Simulation summary

PBEsol run on AlSr (R3̄m, No. 166) (remark: doubtful) finished: unscreened plasma frequency along c = 1.907 eV